Simulation summary

Calculations on Zr₂FeS₄ (space group Cm) with r²SCAN and PBEsol+U yield a C11 of 99.5 GPa, a C12 of 41.8 GPa, a C13 of 50.7 GPa, a C22 of 160 GPa, a C23 of 31.4 GPa and a C33 of 129 GPa.

With r²SCAN+rVV10, we obtain for MgSr₂AsP (space group Cmc2₁) a C44 of 28.8 GPa, a C55 of 38.0 GPa and a C66 of 34.6 GPa.

With r²SCAN, we obtain for Cu₃ZnP₄O₁₄ (space group P2₁/c) a C44 of 48.6 GPa, a C55 of 59.2 GPa, a C66 of 35.4 GPa, a C15 of -35.9 GPa, a C25 of -4.5 GPa and a C35 of -28.1 GPa.

With r²SCAN, we obtain for Co₄LaGe₄ (space group I4/m) a C11 of 181 GPa, a C12 of 126 GPa, a C13 of 52.3 GPa, a C33 of 207 GPa, a C44 of 47.3 GPa and a C66 of 79.4 GPa.

With r²SCAN+U, we obtain for Mn₃Fe₂TiP₆O₂₄ (space group P1) a C44 of 58.6 GPa, a C55 of 54.0 GPa, a C66 of 50.3 GPa, a C14 of -0.1 GPa, a C15 of -9.2 GPa and a C16 of -0.7 GPa.

With r²SCAN, we obtain for SnAu₂Sc (space group Fm3̄m) a C11 of 108 GPa, a C12 of 108 GPa and a C44 of 38.3 GPa.

With r²SCAN+U, we obtain for CoBaF₄ (space group Cc) a C46 of -0.2 GPa.

Calculations on PuC₁₀O₂N₂H₁₀Cl₄ (space group P1̄) with r²SCAN+rVV10 yield a C44 of 11.3 GPa, a C55 of 9.2 GPa, a C66 of 12.5 GPa, a C14 of -0.9 GPa, a C15 of 6.5 GPa and a C16 of -0.7 GPa.

Calculations on Ca2TiO(PO4)2 (space group Cc) with r²SCAN yield a C11 of 205 GPa, a C12 of 67.1 GPa, a C13 of 72.2 GPa, a C22 of 219 GPa, a C23 of 83.4 GPa and a C33 of 128 GPa.

With r²SCAN, we obtain for Cu₂Ni₂Sc₃ (space group C2/m) a C44 of 65.3 GPa, a C55 of 16.9 GPa, a C66 of 35.8 GPa, a C15 of -5.2 GPa, a C25 of 4.3 GPa and a C35 of -1.4 GPa.

Calculations on SnZn₂Zr₂ (space group Cmmm) with r²SCAN yield a C11 of 199 GPa, a C12 of 59.0 GPa, a C13 of 88.3 GPa, a C22 of 215 GPa, a C23 of 75.4 GPa and a C33 of 159 GPa.

Calculations on RhZr₂Ge₂ (space group C2/m) with r²SCAN yield a C11 of 240 GPa, a C12 of 135 GPa, a C13 of 105 GPa, a C22 of 233 GPa, a C23 of 110 GPa and a C33 of 246 GPa.

With r²SCAN+rVV10, we obtain for Ta₂CrS₆ (space group C2/m) a C46 of 27.1 GPa.

With r²SCAN, we obtain for Rh₂Ca₃As₄ (space group C2/m) a C46 of 15.5 GPa.

With r²SCAN, we obtain for TaInO₄ (space group Cmmm) a C11 of 496 GPa, a C12 of 38.5 GPa, a C13 of 161 GPa, a C22 of 282 GPa, a C23 of 122 GPa and a C33 of 470 GPa.

Calculations on Rb2Sn2O3 (space group R-3m) with r²SCAN yield a C11 of 90.4 GPa, a C12 of 23.8 GPa, a C13 of 5.1 GPa, a C33 of 42.4 GPa, a C44 of 13.9 GPa and a C14 of 0.7 GPa.

Calculations on Zn₂Au₄Mg₂Ba₃ (space group P3̄m1) with r²SCAN yield a C11 of 58.8 GPa, a C12 of 49.1 GPa, a C13 of 30.6 GPa, a C33 of 51.8 GPa, a C44 of 11.4 GPa and a C14 of 0.2 GPa.

With r²SCAN+rVV10 and r²SCAN, we obtain for TiMgAg₂Se₄ (space group I4̄) a C11 of 66.5 GPa, a C12 of 50.1 GPa, a C13 of 50.1 GPa, a C33 of 61.4 GPa, a C44 of 10.5 GPa and a C66 of 12.4 GPa.

With r²SCAN, we obtain for Pd8In2As (space group P4/mmm) a C11 of 211 GPa, a C12 of 135 GPa, a C13 of 136 GPa, a C33 of 208 GPa, a C44 of 69.2 GPa and a C66 of 73.6 GPa.

Calculations on HoCdRhO4 (space group Imma) with r²SCAN yield a C11 of 223 GPa, a C12 of 107 GPa, a C13 of 123 GPa, a C22 of 252 GPa, a C23 of 125 GPa and a C33 of 130 GPa.

Calculations on Pt₂IrMg₃Y₃ (space group P6̄2m) with r²SCAN yield a C11 of 130 GPa, a C12 of 71.2 GPa, a C13 of 76.8 GPa, a C33 of 125 GPa and a C44 of 38.1 GPa.

With r²SCAN+rVV10, we obtain for P₄S₃ (space group Pnma) a C11 of 21.1 GPa, a C12 of 5.6 GPa, a C13 of 7.6 GPa, a C22 of 18.5 GPa, a C23 of 5.4 GPa and a C33 of 19.6 GPa.

With r²SCAN, we obtain for U₂CaSrO₈ (space group R3̄m) a C11 of 226 GPa, a C12 of 144 GPa, a C13 of 98.1 GPa, a C33 of 227 GPa, a C44 of 90.2 GPa and a C14 of -15.6 GPa.

Calculations on HoRh3Si2 (space group P6/mmm) with r²SCAN yield a C11 of 332 GPa, a C12 of 88.0 GPa, a C13 of 130 GPa, a C33 of 395 GPa and a C44 of 99.7 GPa.